DFT results

PBEsol predicts that Rh3Co4Ru in Cm, monoclinic (remark: another spin order may be lower) has a total spin moment per formula unit of 5.53 μB.
r2SCAN+rVV10 gives CrZr3Se8 in R-3m a total magnetization per formula unit of 0.00 Bohr magnetons.
PBE gives Nb3CN2 in P-3m1, trigonal a total spin moment of 0.00 μB/formula unit.
BLYP predicts that Ba2CoIr3As4 in C222, orthorhombic (remark: another spin order may be lower) has a total spin moment of 0.71 μB/formula unit.
r²SCAN gives Sc2NF in P63/mmc, hexagonal a total magnetic moment of 0.00 μB/formula unit.
r²SCAN gives CsGdZnTe3 in Cmcm, orthorhombic a M_tot of 0.00 μB per formula unit.
PBE predicts that ZnSnF6 in R-3, rhombohedral has a total magnetic moment of 0.00 μB/formula unit.
r2SCANh gives Sr8Hf7WN16 in C2/m a magnetic moment of 0.92 μB/formula unit.
r²SCAN predicts that 2H-SiC in P63mc has a magnetic moment of 0.00 μB/formula unit.
r2SCAN+rVV10 gives Ga2GeTe4 in I4, tetragonal a magnetic moment of 0.00 μB/formula unit.
r²SCAN gives MgTi4VC4N2 in P-3m1, trigonal a magnetic moment of 0.1 μB/formula unit.
r²SCAN gives YbPdIn2 in Cmcm, orthorhombic a total magnetic moment of 0.00 μB per formula unit.
OFR2 gives TaMnPt2 in Fmmm (remark: another spin order may be lower) a total spin moment of 2.99 μB per formula unit.
r²SCAN predicts that CaSb2S4 in R-3m, rhombohedral has a net magnetic moment of 0.00 μB/formula unit.
r2SCAN+rVV10 predicts that YScPd2 in Fm-3m has a magnetic moment of 0.00 μB per formula unit.
r2SCAN+U+rVV10 gives Rb2CoCl4 in Pnma a magnetic moment of 1.50 μB per formula unit.
BEEF-vdW gives Fe3P in I-4 a magnetic moment of 6.2 μB per formula unit.
r²SCAN predicts that ScAl2N3 in Cmc21 has a net moment of 0.00 μB/formula unit.
r²SCAN predicts that SnTaNbO6 in Cc, monoclinic has a magnetic moment per formula unit of 0.00 μB.
r2SCAN+D3 predicts that double perovskite Ba2MgTeO6 has a total magnetic moment of 0.00 μB per formula unit.
r²SCAN gives BaLa4Ag5 in P4/mmm, tetragonal a total magnetic moment of 0.00 μB/formula unit.
r²SCAN predicts that Mo4Fe3Si5 in Amm2, orthorhombic has a total spin moment of 0.00 μB per formula unit.
r2SCAN+rVV10 predicts that Rb2Li2PaS4 in C2/m, monoclinic has a total magnetic moment of 0.00 μB/formula unit.
r²SCAN predicts that Hg2BeTe3 in Imm2 has a net moment per formula unit of 0.00 μB.
r2SCAN+rVV10 predicts that Ag3ZrNbS5 in Cm, monoclinic has a M_tot of 0.00 μB per formula unit.
r2SCAN+rVV10 predicts that TlEuI3 in Cmcm (remark: the magnetic order is undecided) has a magnetic moment of 7.0 μB per formula unit.
r²SCAN predicts that Cs2CeO3 in Cmc21, orthorhombic has a net magnetic moment of 0.00 μB per formula unit.
r²SCAN gives Y2CoPt3Al4 in P-4m2, tetragonal a net moment of 0.00 μB/formula unit.
PBEsol predicts that Cr3Fe in Cmcm, orthorhombic (remark: another spin order may be lower) has a magnetic moment per formula unit of 1.68 μB.
LDA gives AlB2-type CrB2 a total spin moment per formula unit of 0.00 μB.
r²SCAN gives Ta5Fe4P4 in I4/m, tetragonal a magnetic moment of 0.00 μB per formula unit.
r2SCAN+rVV10 predicts that MnFeXeF8 in P2/m (remark: the magnetic order is undecided) has a total spin moment of 1.00 μB per formula unit.